Calculated properties

TM predicts that W2Mo2CrN5 (space group P3m1) (P3m1 order with 4% unlike pairs) (remark: doubtful: it includes the strain energy of another functional's geometry) has a total energy with respect to the P3m1 configuration with 9% unlike-atom pairs of 8.905 meV per atom.
r²SCAN gives TmMn6Ga2Sn4 (space group P6/mmm) a DOS at EF of 0.60 per eV per atom.
r2SCAN+rVV10 gives CsTlMgBr4 (space group #11) a main component Vzz of the EFG tensor at Cs of 3.22 ×10²¹ V/m², an asymmetry parameter η of the Cs EFG tensor of 0.89, a Cs NQCC (absolute value) of 0.267 MHz, a highest nuclear quadrupole resonance frequency of cesium of 0.052 MHz, a main component Vzz of the EFG tensor at Tl of 7.51 ×10²¹ V/m² and an asymmetry parameter η of the Tl EFG tensor of 0.61.
r²SCAN predicts that Cu3FeS8 (space group #148) has a shortest S–S bond length of 2.01 Å, a minimum Fe–S interatomic distance of 2.30 Å and a minimum Cu–S interatomic distance of 2.40 Å.